DFT (r2SCAN) gives two-layer pseudowollastonite (calcium metasilicate) in C2/c ([001] axis strained uniaxially by +2.4%) a maximum first-shell Ca–neighbour separation r_max of 2.636 Å and an average transverse strain of -0.859 %.